Simulation summary

Q: What does r2SCAN give for RbLiHgSe2 (space group I-4m2)?
A: The unit cell volume (10 atoms) is 273.4 Å³.

Task: estimate the PBEsol result for KHSe (space group No. 9).
Answer: cell volume V (Z = 4) 408.7 Å³

Q: What does r2SCAN give for calcium chloride (CaCl₂) (space group No. 166)?
A: The unit-cell volume (hexagonal axes, 18 atoms) is 521.3 Å³ and the volume per atom is 28.96 Å³.

Q: What does PET-MAD-S 1.6 (machine-learned potential) give for V (space group Im-3m)?
A: The cell volume (2 atoms) is 26.94 Å³.

Task: estimate the HSE06 result for W8NbMo (space group P-1).
Answer: conventional cell volume (10 atoms) 159.4 Å³

Task: estimate the r2SCAN result for chalcopyrite MgSiAs2 (space group I-42d).
Answer: volume of the conventional unit cell 374.2 Å³, number of formula units Z 4 and volume per atom 23.39 Å³

Q: What does AM05 give for CsCuClBr (space group Cmcm)?
A: The unit cell volume is 486.8 Å³ and the number of atoms in the cell is 16.

Task: estimate the GFN1-xTB (tight binding) result for GeSi3 (space group P3m1).
Answer: unit cell volume 90.24 Å³ and number of formula units Z 1